First-principles data

We ran r2SCAN meta-GGA on ScHfRuIn (P4mm) and found that its unit-cell volume (4 atoms) is 77.08 Å³.
We ran GFN1-xTB (tight binding) on HfSi7C8 (P3m1) and found that its unit cell volume (Z = 1) is 190.3 Å³.
When In₂AuAgTe₄ (I4̄, tetragonal) is calculated with DFT (PBEsol), the volume of the conventional unit cell (16 atoms) is 524.5 Å³.
When CuAl (P2₁/m, monoclinic) is calculated with DFT-LDA, the cell volume is 51.86 Å³ and the number of atoms in the cell is 4.
When FeKAs₂O₇ (P1̄, triclinic) is calculated with r2SCAN+U, the volume of the unit cell (44 atoms) is 627.9 Å³ and the volume per atom is 14.27 Å³.
We ran r2SCAN+rVV10 on ZnMg₂Te₃ (Cc, monoclinic) and found that its unit cell volume (24 atoms) is 758.6 Å³.
When CrSn2 (Fddd) is calculated with DFT (PBEsol) (remark: not the ground state), the volume of the unit cell (Z = 8) is 491.7 Å³ and the volume per atom is 20.49 Å³.
When SnCd₄Se₅ (I4/mmm, tetragonal) is calculated with r2SCAN+SOC, the unit-cell volume is 475.0 Å³ and the number of formula units Z is 2.